{"formula": "tetragonal LaAgMo2O8 (silver lanthanum molybdate)", "sg": "I-4", "xc": "r²SCAN", "maximum thickness-shear electromechanical coupling coefficient k² [%]": 2.0, "largest effective e31 of a substrate-clamped film [C/m²]": 0.37, "maximum harvesting FOM (e31,f)²/(ε_0ε_r) [GPa]": 1.2}
{"formula": "YAlI4", "sg": "C2/m", "xc": "r2SCAN+rVV10", "formation energy per atom [eV atom⁻¹]": -1.30}
{"formula": "tetragonal CuAlS2 (copper aluminum disulfide)", "sg": "P-4m2", "case": "(001) slab, terminated by a half layer of Cu over S", "xc": "r²SCAN", "specific surface energy [J/m²]": 0.48}
{"formula": "rhombohedral Ce1 Li1 Se1 Te1", "sg": "R3m", "xc": "r2SCAN+rVV10", "electron mass m* in the basal (ab) plane [m0]": 2.9, "conduction-band effective mass along c [m0]": 2.3}
{"formula": "tetragonal Nb1 Ta4", "sg": "I4/mmm", "xc": "MS-B86bl", "mean atomic volume [Å3/atom]": 17.8}
{"formula": "tetragonal Cu8 Ge1", "sg": "I4/mmm", "case": "P = 5 GPa", "xc": "r²SCAN", "volumetric strain [%]": -2.975}
{"formula": "cubic Lu2 Rh1 Ru1", "sg": "Fm-3m", "xc": "r²SCAN", "real dielectric function ε1(633 nm)": -5.2, "ε2 at 633 nm": 9.5}
{"formula": "Sc6As3TeS2", "sg": "C2/m", "xc": "r²SCAN", "Vzz(Te) [×10²¹ V/m²]": 2.84, "η of the EFG at Te": 0.10, "Vzz(S) [×10²¹ V/m²]": 0.57, "η of the EFG at S": 0.53, "S quadrupolar coupling constant CQ (absolute value) [MHz]": 0.956, "highest zero-field quadrupole resonance frequency of the S nuclei [MHz]": 0.500}
{"formula": "tetragonal Si3 Ti4 V1", "sg": "I4/mcm", "case": "(310) slab", "xc": "r²SCAN", "specific surface energy [J/m²]": 2.50}
{"formula": "cubic Ca1 Na1 P1", "sg": "F-43m", "xc": "r2SCAN0", "net magnetization [μB per atom]": 0.00}
{"formula": "cubic Ga1 Nb1 Ni1", "sg": "F-43m", "xc": "r²SCAN", "effective LO phonon energy ħω_LO [meV]": 38}
{"formula": "orthorhombic Lu1 Ni1", "sg": "Pnma", "xc": "r²SCAN", "B0 [GPa]": 96}
{"formula": "MgHg4Te5", "sg": "I-4m2", "xc": "r2SCAN+rVV10", "mean atomic volume [Å3/atom]": 34.5}
{"formula": "monoclinic Al1 Gd3 O12 Ta4", "sg": "Pm", "case": "(001) slab", "xc": "r²SCAN", "remark": "may be polar", "specific surface energy [J/m²]": 1.66}
{"formula": "monoclinic CoSb2", "sg": "P21/c", "xc": "r²SCAN", "formation energy per atom [eV atom⁻¹]": -0.09, "measured": "formation enthalpy -13 kcal/mol (single crystal, 298 K)"}
{"formula": "tetragonal Ga1 Ni2 Sb1 Zr2", "sg": "I-42d", "xc": "HSE06", "unit-cell parameter a [angstrom]": 5.984, "lattice constant c [angstrom]": 11.96, "D_calc [g/cm³]": 7.622, "⟨dNN⟩ [angstrom]": 2.560, "average distance from Zr to its 10 nearest neighbors [angstrom]": 2.832}